compound  symmetry  case  measured  functional  calculated band gap [eV]
RaMgSi  P4/nmm  -  -  hybrid DFT (HSE06)  0.00
Nb₇Mo  I4/mmm, tetragonal  -  -  DFT (r2SCAN)  0.00
rock-salt CaSe  -  -  band gap = 3.85 eV (NaCl type, single crystal, 2 K, indirect, X conduction band to Γ valence band)  hybrid DFT (HSE06)  3.04
Cr₂Fe  P1̄, triclinic  -  -  DFT (r2SCAN)  0.00
Fe₂Pd₈As  C2/m, monoclinic  -  -  DFT (r2SCAN)  0.00
WZr3C4  Amm2  -  -  hybrid DFT (HSE06)  0.00
MgHfO₃  Cmcm, orthorhombic  -  -  hybrid DFT (HSE06)  4.59
Lu₄Sc₂RhO₁₂  P1, triclinic  -  -  r2SCAN+rVV10  0.36
Ba₂SrMgTa₂O₉  P3̄m1, trigonal  -  -  hybrid DFT (HSE06)  4.83
Zr₂V₃W  R3̄m, rhombohedral  -  -  DFT (r2SCAN)  0.00
Ca₉Sn₃O₂  P3̄m1, trigonal  -  -  DFT (r2SCAN)  0.32
Li₈Sb₂S  Immm, orthorhombic  -  -  hybrid DFT (HSE06)  1.19
hexagonal perovskite BaNiO₃  -  (0001) plane strained biaxially by +2%  -  hybrid DFT (HSE06)  3.22
BiPdSbO₆  P312, trigonal  -  -  DFT (r2SCAN)  1.21
Sr₂H₃I  P3̄m1, trigonal  -  -  hybrid DFT (HSE06)  3.00
CaLaAgSeTe₂  Cmcm, orthorhombic  constrained to the SrLaAgSeTe₂ lattice  -  hybrid DFT (HSE06)  1.64